When tantalum titanium carbide (Ta5Ti3C4) (space group Cm) is calculated with MACE-MPA-0 (machine-learned potential) (remark: doubtful: the cell and its end members may not have kept one structure), the excess enthalpy over a mechanical mixture of P-3m1 Ti2C and P-3m1 Ta2C is -14.60 meV per atom.